DFT results

InGa$_{3}$Al$_{2}$As$_{6}$ [Cm] by HISS+SOC => unit cell volume 560.7 Å³, number of atoms in the cell 24, volume per atom 23.36 Å³